Calculated properties

Mg2TaPd8 (No. 12); r2SCAN meta-GGA; n(Ta 5d) per atom summed over filled states 3.6; tantalum 5d band centre (filled states only, Fermi level at zero) -3.36 eV; n(Pd 4d) per atom summed over filled states 9.4; palladium 4d band centre (filled states only, Fermi level at zero) -3.01 eV
chalcopyrite copper gallium sulfide, uniaxial strain ∥ [110]: -3%, transverse dimensions constant; r2SCAN meta-GGA; lowest zone-center optical phonon frequency (negative if imaginary) 82.36 cm⁻¹